r2SCAN+rVV10 gives triclinic C11H15N3O3S (P-1) an energy above hull of 283 meV/atom, a cohesive energy of 4.58 eV/atom and a density of 1.54 g/cm³. r2SCAN+U gives rhombohedral PbFe2O(BO3)2 (R32) an energy above hull of 77 meV/atom, a density of 4.07 g/cm³ and a formation energy with spin-orbit coupling of -1.976 eV/atom. r2SCAN gives La4Y4Sc (I4/mmm) an energy above hull of 62 meV/atom, a cohesive energy of 3.96 eV/atom and a density of 5.11 g/cm³. r2SCAN+rVV10 predicts that tetragonal Rb2CuBr2Cl4 (I4/mmm) has an energy above hull of 56 meV/atom, a cohesive energy of 2.84 eV/atom and a density of 3.58 g/cm³. r2SCAN+rVV10 predicts that triclinic C24H30N4O6P2 (P-1) has an energy above hull of 158 meV/atom, a cohesive energy of 4.86 eV/atom and a density of 1.54 g/cm³. r2SCAN+rVV10 predicts that BaLaS2F (P4/nmm) has an energy above hull of 115 meV/atom, a cohesive energy of 5.66 eV/atom and a density of 4.64 g/cm³. r2SCAN gives orthorhombic Li6NI2F (Pmmn) an energy above hull of 78 meV/atom, a cohesive energy of 3.07 eV/atom, a density of 3.11 g/cm³ and a formation energy with spin-orbit coupling of -1.303 eV/atom. r2SCAN predicts that orthorhombic MnAlSi (Pnma) has an energy above hull of 62 meV/atom, a cohesive energy of 4.09 eV/atom and a density of 5.14 g/cm³. r2SCAN+rVV10 gives rhombohedral Si2O3Cl2 (R-3) an energy above hull of 34 meV/atom, a cohesive energy of 5.44 eV/atom and a density of 2.16 g/cm³. r2SCAN predicts that monoclinic NaTeO2Cl (P21/m) has an energy above hull of 23 meV/atom, a cohesive energy of 3.51 eV/atom, a density of 3.95 g/cm³ and a formation energy with spin-orbit coupling of -1.439 eV/atom. r2SCAN+rVV10 predicts that rhombohedral Na2LiBiCl6 (R3) has an energy above hull of 14 meV/atom, a cohesive energy of 3.19 eV/atom, a density of 3.21 g/cm³ and a formation energy with spin-orbit coupling of -1.718 eV/atom. r2SCAN predicts that orthorhombic RbLiThO3 (Cmcm) has an energy above hull of 44 meV/atom, a cohesive energy of 5.67 eV/atom, a density of 5.93 g/cm³ and a formation energy with spin-orbit coupling of -2.874 eV/atom. r2SCAN+U predicts that orthorhombic Cu11Mg4O15 (Pmm2) has an energy above hull of 34 meV/atom and a density of 5.78 g/cm³. r2SCAN gives monoclinic SrCCl (C2/m) an energy above hull of 64 meV/atom, a cohesive energy of 5.04 eV/atom and a density of 3.15 g/cm³. r2SCAN+U gives triclinic Li6Fe2O7 (P-1) an energy above hull of 0.0 meV/atom and a density of 3.25 g/cm³. r2SCAN+rVV10 gives triclinic C9H16ClNO5 (P-1) an energy above hull of 124 meV/atom, a cohesive energy of 4.50 eV/atom and a density of 1.49 g/cm³. r2SCAN+U gives tetragonal Na2WF6 (P42/mnm) an energy above hull of 0.0 meV/atom and a density of 4.49 g/cm³. r2SCAN+rVV10 predicts that rhombohedral Tl4Tb3YS8 (R-3m) (remark: 4f levels left out) has an energy above hull of 0.0 meV/atom, a density of 6.58 g/cm³ and a formation energy with spin-orbit coupling of -1.700 eV/atom. r2SCAN+U gives NaLi3Fe2Ti2(PO4)6 (R3) an energy above hull of 12 meV/atom and a density of 3.04 g/cm³. r2SCAN+U gives orthorhombic Ba3Cu2O4Cl2 (Pmma) an energy above hull of 0.0 meV/atom and a density of 5.35 g/cm³. When it is measured, the density is 5.44 g/cm³ (single crystal, 127 K, X-ray density, single-crystal X-ray diffraction). r2SCAN gives chalcopyrite copper iron disulfide an energy above hull of 0.0 meV/atom, a cohesive energy of 4.16 eV/atom and a density of 4.23 g/cm³. When it is measured, the density is 4.2 g/cm³ (tetragonal, 298 K). r2SCAN gives cubic double perovskite barium yttrium tantalate an energy above hull of 0.0 meV/atom, a cohesive energy of 6.80 eV/atom, a density of 7.03 g/cm³ and a formation energy with spin-orbit coupling of -3.475 eV/atom. r2SCAN+rVV10 predicts that orthorhombic Rb2CuTaSe4 (Fddd) has an energy above hull of 0.0 meV/atom, a cohesive energy of 4.23 eV/atom, a density of 5.02 g/cm³ and a formation energy with spin-orbit coupling of -1.115 eV/atom. r2SCAN+rVV10 predicts that monoclinic UO2(H2AsO4)2·H2O (C2/c) has an energy above hull of 0.0 meV/atom, a cohesive energy of 4.49 eV/atom, a density of 4.53 g/cm³ and a formation energy with spin-orbit coupling of -1.618 eV/atom. r2SCAN+rVV10 predicts that triclinic C18H30N4O8S2 (P-1) has an energy above hull of 170 meV/atom, a cohesive energy of 4.51 eV/atom and a density of 1.49 g/cm³. r2SCAN+rVV10 gives orthorhombic CsH2I (Pmmn) an energy above hull of 28 meV/atom, a cohesive energy of 2.60 eV/atom, a density of 3.61 g/cm³ and a formation energy with spin-orbit coupling of -0.868 eV/atom. r2SCAN predicts that monoclinic BaNbF7 (P21/m) has an energy above hull of 8 meV/atom, a cohesive energy of 5.37 eV/atom and a density of 4.61 g/cm³. r2SCAN+rVV10 gives TlHgBr2F (P21/m) an energy above hull of 7 meV/atom, a cohesive energy of 2.47 eV/atom, a density of 6.89 g/cm³ and a formation energy with spin-orbit coupling of -1.034 eV/atom. r2SCAN predicts that trigonal Pb3Mg3(TeO6)(PO4)2 (P321) has an energy above hull of 0.0 meV/atom, a cohesive energy of 4.91 eV/atom, a density of 5.74 g/cm³ and a formation energy with spin-orbit coupling of -2.147 eV/atom. Experimentally, it has a density of 5.763 g/cm³ (trigonal, X-ray density, X-ray diffraction). r2SCAN+rVV10 gives tetragonal perovskite cesium strontium chloride an energy above hull of 21 meV/atom, a cohesive energy of 4.02 eV/atom and a density of 3.14 g/cm³. r2SCAN gives monoclinic Ca2Bi2O2S3 (C2/m) an energy above hull of 13 meV/atom, a cohesive energy of 4.27 eV/atom, a density of 5.30 g/cm³ and a formation energy with spin-orbit coupling of -1.602 eV/atom. r2SCAN+U+rVV10 predicts that trigonal CsAgFe2I8 (P-3) has an energy above hull of 38 meV/atom, a density of 4.87 g/cm³ and a formation energy with spin-orbit coupling of -0.530 eV/atom.